| Formula | Space group | Case | Theory | Result |
|---|---|---|---|---|
| Bi₂NiGaO₆ | R3, no. 146 | 600 K | r²SCAN+U | frequency below which heat is carried (50%) 43 cm-1; frequency below which heat is carried (90%) 114 cm-1 |
| TiGe2 on H-terminated diamond(001) | - | - | r²SCAN | interface energy 1.48 J/m² |
| PdAu₁₅ | P-6m2, no. 187 | - | r²SCAN | rms displacement along one axis at 0 K (Pd) 0.040 Å; rms displacement along one axis at 0 K (Au) 0.035 Å |
| Li₃Gd(BO₃)₂ | P2₁/c, no. 14 | 300 K | r²SCAN | median free path (heat carriers) 33 nm; median speed (heat carriers) 3.0 km/s; median lifetime (heat carriers) 11 ps |